non-crystalline SiYMgAlOxNy (Si:Y:Mg:Al = 52:21:17:10, O:N = 80:20) / r2SCAN+rVV10 (remark: a learned potential made the glass; this method failed its lab check; its conductivities tend to be low) / Allen-Feldman thermal conductivity at 300 K 0.961 W/(m K) / thermal diffusivity at 300 K 0.437 mm²/s
non-crystalline SiAlOxNy (Si:Al = 61:39, O:N = 74:26) / r2SCAN+rVV10 (remark: a learned potential made the glass; this method failed its lab check; its conductivities tend to be low) / Allen-Feldman thermal conductivity at 300 K 1.17 W/(m K) / thermal diffusivity at 300 K 0.561 mm²/s
amorphous Si72Ca28 oxide / r2SCAN+rVV10 (remark: a learned potential made the glass; this method failed its lab check; its conductivities tend to be low) / Allen-Feldman thermal conductivity at 300 K 0.817 W/(m K) / thermal diffusivity at 300 K 0.430 mm²/s
non-crystalline Sn0.56In0.39Si0.05O1.805 / r2SCAN+rVV10 (remark: a learned potential made the glass; this method failed its lab check; its conductivities tend to be low) / Allen-Feldman thermal conductivity at 300 K 0.762 W/(m K) / thermal diffusivity at 300 K 0.315 mm²/s
non-crystalline Ge18Se70Te12 / r2SCAN+rVV10 (remark: a learned potential made the glass; this method failed its lab check; its conductivities tend to be low) / Allen-Feldman thermal conductivity at 300 K 0.126 W/(m K) / thermal diffusivity at 300 K 0.100 mm²/s
non-crystalline Si0.29B0.27Al0.25Ge0.19O1.74 / r2SCAN+rVV10 (remark: a learned potential made the glass; this method failed its lab check; its conductivities tend to be low) / Allen-Feldman thermal conductivity at 300 K 0.733 W/(m K) / thermal diffusivity at 300 K 0.390 mm²/s
non-crystalline As31Ge17Se29Te23 / r2SCAN+rVV10 (remark: a learned potential made the glass; this method failed its lab check; its conductivities tend to be low) / Allen-Feldman thermal conductivity at 300 K 0.134 W/(m K) / thermal diffusivity at 300 K 0.104 mm²/s
non-crystalline Hf0.7Zr0.19Nb0.11O2.055 / r2SCAN+rVV10 (remark: a learned potential made the glass; this method failed its lab check; its conductivities tend to be low) / Allen-Feldman thermal conductivity at 300 K 0.892 W/(m K) / thermal diffusivity at 300 K 0.352 mm²/s
non-crystalline B–C–H (25 at.% B, 48 at.% C and 27 at.% H, 2.007 g/cc) / r2SCAN+rVV10 (remark: a learned potential made the glass; this method failed its lab check; its conductivities tend to be low) / Allen-Feldman thermal conductivity at 300 K 1.27 W/(m K) / thermal diffusivity at 300 K 0.615 mm²/s
non-crystalline B74N26 (2.911 g/cc) / r2SCAN+rVV10 (remark: a learned potential made the glass; this method failed its lab check; its conductivities tend to be low) / Allen-Feldman thermal conductivity at 300 K 2.05 W/(m K) / thermal diffusivity at 300 K 0.762 mm²/s
non-crystalline In0.6Sn0.35Ga0.05O1.68 / r2SCAN+rVV10 (remark: a learned potential made the glass; this method failed its lab check; its conductivities tend to be low) / Allen-Feldman thermal conductivity at 300 K 0.780 W/(m K) / thermal diffusivity at 300 K 0.319 mm²/s
amorphous In11Te89 / r2SCAN+rVV10 (remark: a learned potential made the glass; this method failed its lab check; its conductivities tend to be low) / Allen-Feldman thermal conductivity at 300 K 0.133 W/(m K) / thermal diffusivity at 300 K 0.120 mm²/s
non-crystalline Si0.73Ca0.27O1.73 / r2SCAN+rVV10 (remark: a learned potential made the glass; this method failed its lab check; its conductivities tend to be low) / Allen-Feldman thermal conductivity at 300 K 0.844 W/(m K) / thermal diffusivity at 300 K 0.444 mm²/s
non-crystalline Ge36In5Se59 / r2SCAN+rVV10 (remark: a learned potential made the glass; this method failed its lab check; its conductivities tend to be low) / Allen-Feldman thermal conductivity at 300 K 0.179 W/(m K) / thermal diffusivity at 300 K 0.128 mm²/s
non-crystalline Ge0.79Bi0.21O1.895 / r2SCAN+rVV10 (remark: a learned potential made the glass; this method failed its lab check; its conductivities tend to be low) / Allen-Feldman thermal conductivity at 300 K 0.493 W/(m K) / thermal diffusivity at 300 K 0.253 mm²/s
non-crystalline As16Se78Te6 / r2SCAN+rVV10 (remark: a learned potential made the glass; this method failed its lab check; its conductivities tend to be low) / Allen-Feldman thermal conductivity at 300 K 0.134 W/(m K) / thermal diffusivity at 300 K 0.103 mm²/s